DFT results

With DFT-r2SCAN, we obtain for Ni3HgGeS2 in R-3m a total magnetic moment per formula unit of 0.00 μ_B.
With r²SCAN+D4, we obtain for RhOF in Pmmn a net magnetisation of 0.00 μB per formula unit.
Calculations on Cu2HgSiTeS3 in Cm with r²SCANh yield a magnetic moment of 0.00 μB/formula unit.
With DFT-HSE06, we obtain for Ac3AlO6 in Cmc21 a total spin moment of 0.00 μB/formula unit.
With DFT-r2SCAN, we obtain for Li8Al2S7 in P-1 a net magnetic moment of 0.00 μB per formula unit.
With HSEsol, we obtain for Ge2VSbS5 in P3m1 (remark: another spin order may be lower) a magnetic moment of 2.00 μB per formula unit.
Calculations on ThAsSe in I4/mmm with r²SCAN+rVV10 yield a magnetic moment per formula unit of 0.00 μB.
With DFT-r2SCAN, we obtain for β1-NiZn in P4/mmm a net magnetic moment of 0.00 μB per formula unit.